With r2SCAN, we obtain for WPt (Fd-3m, #227) a total magnetic moment of 0.00 μB per formula unit.
With r2SCAN+rVV10, we obtain for MgGa2Te4 (I-4) a net magnetic moment of 0.00 μB/formula unit.
With r2SCAN, we obtain for CaTa₂O₆ (P4₂/mnm, #136) a net moment per formula unit of 0.00 μB.
With r2SCAN, we obtain for Zr₂V₃Fe (P6₃/mmc, #194) a magnetic moment of 0.00 μB per formula unit.
Calculations on CoNiZnSn (F-43m) with HSE06 yield a net magnetic moment of 1.73 μB/formula unit.
With r2SCAN, we obtain for VCuSi₂ (C2, #5) a total spin moment per formula unit of 0.00 μB.
With r2SCAN, we obtain for Cu₆Al₅ (Cmm2, #35) a net magnetic moment of 0.00 μB per formula unit.
Calculations on Na₅CoO₄ (Pbca, #61) with r2SCAN+U yield a total spin moment of 0.00 μB/formula unit.
Calculations on RbNiO₂ (Pna2₁, #33) with r2SCAN+U yield a total magnetic moment of 0.00 μB per formula unit.
With PBEsol+SOC, we obtain for CrPt4Zn (P4/mmm) (remark: not the ground state) a total spin moment of 0.37 μB/formula unit.
With r2SCAN, we obtain for Y₆Ni₂Pb (Immm, #71) (remark: the magnetic order is undecided) a net magnetisation per formula unit of 0.50 μ_B.
With PBEsol, we obtain for Mn2FeNi3 (Pmmm) (remark: doubtful; another spin order may be lower) a magnetic moment of 6.38 μB per formula unit.
With r2SCAN, we obtain for K₂BaCr₂O₈ (R-3m, #166) a net magnetic moment of 0.00 μB/formula unit.
Calculations on half-Heusler MgCuBi (F-43m, #216) with r2SCAN yield a total spin moment of 0.00 μB/formula unit.
Calculations on ZnAlPO (Pca21) with r2SCAN+rVV10 yield a total spin moment per formula unit of 0.00 μB.
Calculations on Sn₄SbSe₇ (Cm, #8) with rev-vdW-DF2 yield a total spin moment of 0.00 μB/formula unit.
Calculations on KAgV₂O₆ (C2/c, #15) with r2SCAN yield a total spin moment per formula unit of 0.00 μB.
With r2SCAN, we obtain for LiTi₂Co₂Rh₄Sn₃ (P-3m1, #164) a total magnetic moment of 0.00 μB per formula unit.
Calculations on ZnGaO(AsO₄) (C2/c, #15) with r2SCAN yield a total spin moment of 0.00 μB/formula unit.
With r2SCANh, we obtain for CdS₂O₇ (C2, #5) a total magnetic moment of 0.00 μB per formula unit.
With BEEF-vdW, we obtain for sursassite (Mn₂Al₃Si₃O₁₁(OH)₃) (remark: in its own antiferromagnetic order) a magnetic moment of 0.00 μB/formula unit.
With r2SCAN, we obtain for CeOs₄B₄ (P4₂/n, #86) a total magnetic moment of 0.00 μB/formula unit.
With PBEsol, we obtain for Sc₅SiSe₄ (I4/m, #87) a magnetic moment per formula unit of 0.00 μB.
With WC, we obtain for Fe₃Pt₂ (P4/mmm, #123) a net magnetic moment of 9.17 μB/formula unit.
Calculations on Ba₄ZnCuO₆ (C2/m, #12) with HSE06 (remark: another spin order may be lower) yield a magnetic moment of 1.00 μB/formula unit.
With r2SCAN+rVV10, we obtain for NbAs₂ (C2/m, #12) a net moment per formula unit of 0.00 μB.
Calculations on RbScCr4Te8 (C2/m) with r2SCAN (remark: the magnetic order is undecided) yield a magnetic moment per formula unit of 0.00 μB.
With r2SCAN, we obtain for Zr₃MoN₅ (P6₃/mcm, #193) (remark: the magnetic order is undecided) a net moment per formula unit of 0.00 μB.
With r2SCAN+rVV10, we obtain for V₂S₅ (P-3m1, #164) a magnetic moment of 1.02 μB/formula unit.
With PBE, we obtain for MgIr (Pm-3m, #221) a total spin moment per formula unit of 0.00 μB.
With r2SCAN+U+rVV10, we obtain for ZrSiO₃ (R-3, #148) a net magnetic moment of 0.00 μB per formula unit.
Calculations on Mn₆RuRh (P4/mmm, #123) with r2SCAN yield a total magnetic moment of 8.30 μB per formula unit.